Within r2SCAN, CSi7 (space group Cm) is found to have a volume of the conventional unit cell (Z = 2) of 277.3 Å³.

TiNb5 (space group Cmmm) was studied in HSE06, where its volume of the conventional unit cell (12 atoms) equals 212.2 Å³ and its volume per atom equals 17.69 Å³.

Na3PdH5 (space group P4/mbm) was studied in r²SCAN+rVV10, where its volume of the conventional unit cell equals 214.6 Å³ and its number of atoms in the cell equals 18.

PdMn (space group P4/mmm) was studied in LDA, where its volume of the conventional unit cell (2 atoms) equals 26.50 Å³.

galena (lead sulfide) was studied in OFR2, where its volume of the conventional unit cell equals 206.6 Å³, its number of atoms in the cell equals 8 and its volume per atom equals 25.83 Å³.

Within rev-vdW-DF2, CdI2-type magnesium iodide (space group P-3m1) is found to have a volume of the conventional unit cell of 102.5 Å³ and a number of formula units Z of 1.

Within optB86b-vdW, TlNi2Fe2 (space group R-3m) is found to have a volume of the conventional unit cell (hexagonal axes) of 199.3 Å³ and a number of formula units Z of 3.

Within r2SCAN, Mo3GaB3 (space group Imm2) is found to have a volume of the conventional unit cell (14 atoms) of 159.7 Å³ and a volume per atom of 11.41 Å³.

Within PET-OMAD-S (machine-learned potential), LaZnPO (space group P4/nmm) is found to have a volume of the conventional unit cell (8 atoms) of 140.0 Å³ and a volume per atom of 17.50 Å³.

thiospinel FeLu2S4 was studied in r2SCAN, where its volume of the conventional unit cell (Z = 8) equals 1259 Å³.

BiLiMg (space group P4/nmm) was studied in PBEsol, where its volume of the conventional unit cell equals 136.4 Å³ and its number of atoms in the cell equals 6.

Cr2AlY6N3 (space group C2/m) was studied in HSEsol (remark: not the ground state), where its volume of the conventional unit cell (24 atoms) equals 475.3 Å³.

Within rVV10, CdMgCl2 (space group P63/mmc) is found to have a volume of the conventional unit cell of 222.9 Å³, a number of formula units Z of 2 and a volume per atom of 27.87 Å³.

Within SevenNet-l3i5 (machine-learned potential), FePd3B2 (space group Fmm2) (remark: not the ground state) is found to have a volume of the conventional unit cell (24 atoms) of 272.8 Å³.

Within PBE, AlSc2Si (space group Fm-3m) is found to have a volume of the conventional unit cell (16 atoms) of 298.7 Å³.

BiIn2LaTe3S (space group Pm) was studied in r²SCAN+SOC, where its volume of the conventional unit cell equals 277.5 Å³, its number of atoms in the cell equals 8 and its volume per atom equals 34.68 Å³.